{"compound": "cubic zirconium nickel antimonide Zr3Ni3Sb4", "space_group": "I-43d", "method": "HSE06 with spin–orbit coupling", "thermopower of the undoped material at 300 K assuming DOS-proportional scattering [uV/K]": -881, "thermopower of the undoped material at 600 K assuming DOS-proportional scattering [uV/K]": -464, "thermopower of the undoped material at 900 K assuming DOS-proportional scattering [uV/K]": -313}
{"compound": "L21 Co2MnAl", "system": "T/K = 300", "method": "r2SCAN", "median mean free path of heat-carrying phonons [nm]": 51, "median heat-carrier speed [km s⁻¹]": 3.5, "median phonon lifetime (heat-carrying modes) [ps]": 14}
{"compound": "monoclinic LiBTeO5", "space_group": "P21/c", "method": "r2SCAN", "average volume per atom [A^3/atom]": 9.7}
{"compound": "monoclinic SnON", "space_group": "C2/m", "method": "r²SCAN+rVV10", "calculated energy gap [eV]": 2.44}
{"compound": "ZnScN", "space_group": "P63/mmc", "method": "r2SCAN", "ΔH_f [eV atom⁻¹]": -0.68}
{"compound": "trigonal MgCd7SSe7", "space_group": "P3m1", "method": "PBEsol", "ΔH_f [eV atom⁻¹]": -0.66}
{"compound": "rhombohedral lanthanum aluminate", "space_group": "R-3c", "system": "vacancy on the lanthanum sublattice (VLa)", "method": "HSE06", "FWHM at 300 K of the luminescence from electron capture by a centre of charge -2 [eV]": 0.72}
{"compound": "tetragonal yttrium titanium germanide YTiGe", "space_group": "P4/nmm", "system": "at the lattice parameters of YZrGe", "method": "WC", "mean density of states in a window of roughly ±0.2 eV centred on E_F [states/eV per atom]": 1.062}
{"compound": "orthorhombic barium silver gold telluride BaAgAuTe2", "space_group": "Cmme", "method": "r²SCAN+rVV10", "remark": "elastically unstable", "mass per unit volume [g/cc]": 7.79}
{"compound": "tetragonal CsRbCl2F8", "space_group": "I-4", "method": "r2SCAN", "electron effective mass [m0]": 2.20}
{"compound": "monoclinic intermetallic ScZrCo", "space_group": "Cm", "method": "r2SCAN", "intraband plasma frequency [eV]": 2.08, "r.m.s. Fermi speed [×10⁵ m/s]": 1.88, "interconnect figure of merit ρλ [×10⁻¹⁶ Ω m²]": 23.5, "min. plasma freq. [eV]": 1.79, "largest intraband plasma frequency [eV]": 2.29, "ρλ product along the best axis [×10⁻¹⁶ Ω m²]": 18.3}
{"compound": "hexagonal Bi2Ge3O9", "space_group": "P63/m", "method": "r²SCAN with independent particles and HSE06's gap, where absorption reaches 1 per μm", "remark": "0.68 eV above the gap", "photon energy at α = 1 × 10⁴ cm⁻¹ [eV]": 5.36}
{"compound": "La12Co5Zn", "space_group": "Immm", "method": "r2SCAN", "mass per unit volume [g/cc]": 6.79}
{"compound": "orthorhombic gallium niobium oxide GaNb3O9(110) surface", "space_group": "Pmc21", "system": "outermost layer 2 O, subsurface Ga and O, from the bulk band edges", "method": "r2SCAN", "CBM depth below vacuum [eV]": 4.69}
{"compound": "triclinic CuSO4 (copper sulfate)", "space_group": "P-1", "method": "r2SCAN", "spacing between the uppermost valence band and the next one of like spin [eV]": 0.26}
{"compound": "tetragonal intermetallic BaMn2Bi2", "space_group": "I4/mmm", "method": "r²SCAN+rVV10", "cohesion energy [eV atom⁻¹]": 3.39, "mass per unit volume [g/cc]": 7.54, "formation energy E_f calculated with spin–orbit coupling (SOC) [eV atom⁻¹]": -0.516}